Simulation summary

[PET-MAD-S 1.6 (machine-learned potential)] InGaAl2As3Sb in P21: volume of the unit cell = 410.9 Å³, number of formula units Z = 2, volume per atom = 25.68 Å³